| compound | symmetry | theory | result |
|---|---|---|---|
| In2NP | P3m1 | PBEsol | unit cell volume 80.53 Å³; number of atoms in the cell 4 |
| intermetallic LiMgPd2Al2 | Pmc21 | r2SCAN | cell volume (Z = 2) 181.4 Å³ |
| Sc2YGaN4 (scandium yttrium gallium nitride) | Pmmm | PBEsol | unit cell volume (8 atoms) 92.78 Å³; volume per atom 11.60 Å³ |
| CuAg3 | P63/mmc | PBEsol | unit cell volume (Z = 2) 123.4 Å³; volume per atom 15.42 Å³ |
| HfZrVS6 (hafnium zirconium vanadium sulfide) | R3 | r2SCAN+D3(BJ) | volume of the unit cell (hexagonal axes, Z = 3) 558.3 Å³ |
| SrPtTe | I41md | HSE06 | unit-cell volume 322.8 Å³; number of atoms in the cell 12 |
| Ti12CO3N2 | Cmm2 | HSE12s | volume of the conventional unit cell 434.3 Å³; number of atoms in the cell 36 |
| Ni2Al3 | P63/mmc | r2SCAN | conventional cell volume (10 atoms) 145.2 Å³ |
| GeHf5N8 | R-3m | PBEsol | cell volume V (hexagonal axes, 42 atoms) 527.1 Å³ |
| CrSbSiO6 | P-31c | r2SCAN+U | volume of the conventional unit cell (Z = 2) 170.3 Å³ |
| intermetallic Th3Ga2 | P4/mbm | r2SCAN | conventional cell volume 272.2 Å³; number of formula units Z 2; volume per atom 27.22 Å³ |
| Ta2O5 (tantalum oxide) | Cmmm | PET-MAD-S 1.6 (machine-learned potential) | volume of the conventional unit cell 193.0 Å³; number of formula units Z 2 |